Computed values

Compound  Symmetry  Case  Functional  Remark  Result
Ni3(PO4)2  Cmce  -  Meep, on r2SCAN+U with the gap of HSE06  -  wire-grid PER at 193 nm 8.9 dB; transmittance of the wire-grid polariser at a wavelength of 193 nm 56 %
hexagonal Ta2Cr3Cu  P63/mmc  -  r²SCAN  -  L* value 82; colour parameter a* 0.00; colour coordinate b* 3; C* value in CIELAB color space 3
rhombohedral RbPbCl3 (rubidium lead trichloride)  R-3  -  r2SCAN+rVV10  -  cell volume per atom 35.3 Å^3/atom
orthorhombic Li4Br3F  Pmn21  -  r²SCAN  -  minimum Li–F interatomic distance 1.89 Å; minimum Li–Br interatomic distance 2.49 Å
CsKAl2Cl8  R-3  -  r2SCAN+rVV10 shifted to the HSE06 gap  -  refractive index extrapolated to infinite wavelength 1.61; ε_inf 2.58; index of refraction at 589 nm 1.62; optical anisotropy Δn in the long-wavelength limit 0.001; refractive-index anisotropy at 589 nm 0.001; Abbe's number 53
rhombohedral Ba4ZrTi3O12  R-3m  -  r²SCAN  -  axial strain εa (%) at a volume strain of 1% 0.36; percent c-axis strain at 1% volumetric strain 0.28
orthorhombic BiCuS3  Pnma  -  r2SCAN shifted to the HSE06 gap  -  refractive index n along [100] at λ = 589 nm 3.56; nb(589 nm) 3.20; index of refraction along c at a wavelength of 589 nm 3.83
tetragonal PdPt9Zn2  P4/mmm  -  r²SCAN  -  average atomic basin volume of palladium from Bader analysis 13.5 Å3; average atomic basin volume of platinum from Bader analysis 16.2 Å3; average atomic basin volume of zinc from Bader analysis 9.7 Å3
amorphous Al0.8Nd0.2O0.91N0.39 on GaN  -  -  r²SCAN  a learned potential made the glass  gate insulator density ρ_ins 3.97 g/cm³; high-frequency dielectric constant of the insulator 3.55
orthorhombic WRu6Al5  Cmmm  (021) surface plane, terminated by half a layer of Al over Ru, Al, Ru, Al, Ru and W  r²SCAN  -  outward displacement of the outermost Al atoms relative to the slab centre -0.17 Å
Ti6C3S2  C2/m  +2% biaxial strain in the (100) plane, other dimensions held  HSEsol  -  mean density of states in a window of roughly ±0.4 eV centred on EF 0.362 states/eV per atom; strain energy 12.10 meV atom⁻¹; average in-plane stress (tensile positive) 7.319 GPa
arsenopyrite-type rhodium diantimonide  -  -  GW (G₀W₀@HSE06)  -  VBM quasiparticle weight Z 0.79; QP renormalization factor Z_CBM 0.77
Ti3NbGa  P21/m  -  r²SCAN  -  Ga 4p PDOS per atom integrated over occupied states 2.6; occupied Ga 4p band centre relative to EF -2.51 eV
monoclinic RbBaInP2  C2/m  -  r2SCAN+rVV10  -  splitting of the top two valence bands 0.06 eV
monoclinic Hf2TiS6  C2/m  native Ti interstitial  HSE  further charges may be stable  (+1/0) CTL above the VBM 1.31 eV; donor ionization energy (+1/0) 0.00 eV
NaNbO3  I41  -  r²SCAN  -  r2SCAN-calculated ε_inf 3.32
La4Si2Sb  I-42d  -  r²SCAN  -  L* value 70; colour parameter a* 1; colour coordinate b* -3; C* value in CIELAB color space 3
vanadium aluminum carbide MAX phase  -  +1.5% (10-10) biaxial strain  r²SCAN  -  cell volume per atom 12.1 Å^3/atom
I222 Ag2BaSnSe4(010) covered by F-43m AlAs(111)A  -  -  r2SCAN+rVV10 with HSE06 band edges  -  band offset VBM(AlAs) − VBM(Ag2BaSnSe4) -1.39 eV; band offset CBM(AlAs) − CBM(Ag2BaSnSe4) -0.284 eV
orthorhombic ordered CdSe0.75S0.25  Pmn21  Fe substituting for Cd, position 2a, x/a = 0, y/b = 0.83, z/c = 0.48  r2SCAN+rVV10 with HSE06 band edges  -  (+1/0) CTL above the VBM 0.91 eV; donor ionization energy (+1/0) 0.81 eV
orthorhombic Rb2BeHfSe4  Fddd  -  r2SCAN+rVV10  -  EFG Vzz (Rb) 3.00 ×10²¹ V/m²; η of the EFG at Rb 0.63; magnitude of CQ(Rb) 9.68 MHz; highest ν_NQR(Rb) 5.16 MHz; EFG Vzz (Be) -0.088 ×10²¹ V/m²; η of the EFG at Be 0.01
hexagonal Ni2NbGa  P63/mmc  -  r²SCAN  -  σ_abs/V for a small spherical nanoparticle in water at λ = 400–700 nm 8.2 μm²/μm³; σ_abs/V for a small spherical nanoparticle in water at λ = 700–1350 nm 3.2 μm²/μm³
P63/mmc Mg(10-10)/I-42d CuBS2(101) stack  -  -  r2SCAN+rVV10  -  d_min (film–substrate) 2.41 Å; interface dipole (ID) -0.56 eV
monoclinic Cs2UW3O12  P2/m  -  r2SCAN+U  -  W 5d PDOS per atom integrated over occupied states 3.0; occupied W 5d band centre relative to EF -6.68 eV; O 2p PDOS per atom integrated over occupied states 4.8; occupied O 2p band centre relative to EF -5.04 eV
Sm3AuO6  P-1  -  HSE  4f moments left out  total magnetic moment per atom 0.00 Bohr magnetons per atom
R-3m PdCoO2(01-12)/Pmc21 InGaN2(100) [wurtzite (11-20)] stack  -  -  r2SCAN+rVV10  -  d_min (film–substrate) 1.96 Å; interface dipole (ID) 0.25 eV
orthorhombic Pd2O(SO4)  P222  -  r2SCAN+rVV10  -  density 5.52 g/cm³; E_hull (compound itself excluded from the hull) 40 meV atom⁻¹; E_coh 4.21 eV per atom; Fermi-level density of states 0.05 per eV per atom
hexagonal TaIrGa  P-6m2  -  r²SCAN  -  maximum ρλ over the transport axes 16.5 ×10⁻¹⁶ Ω m²
monoclinic KTlMnCl4  P21/m  -  r2SCAN+U+rVV10  -  mh* (4° from c) 7.0 m0; hole effective mass along [010] 18 m0; mh at 4° to the (100) plane normal 34 m0
C2/c Bi2Ti4O11(201) covered by F-43m CdSe(110)  -  -  r2SCAN+rVV10 with HSE06 band edges  -  band offset VBM(CdSe) − VBM(Bi2Ti4O11) 1.51 eV; band offset CBM(CdSe) − CBM(Bi2Ti4O11) -0.661 eV
D03 Fe3Co  Fm-3m  -  r²SCAN  -  free-carrier plasma energy without interband screening 6.42 eV; lowest plasmon frequency 7.05 eV; plasmonic quality factor −ε1/ε2 at 633 nm 0.09; αs (opaque sample) 38 %; luminous transmittance T_lum for a 10 nm thin film 21 %; interband ε2 averaged over 800–2500 nm 24
rhombohedral double perovskite lanthanum nickel manganite  -  (10-11) surface plane, terminated by half a layer of Ni over O  r2SCAN+U  -  surface formation energy 1.61 J m-2